Simulation summary

| Compound | Symmetry | Method | Film k at 365 nm | Re(ñ) of the film at 365 nm |
|---|---|---|---|---|
| InPt₂Hf₂Sb | I4̄2d | r2SCAN with the gap of HSE06, with independent particles | 2.88 | 3.80 |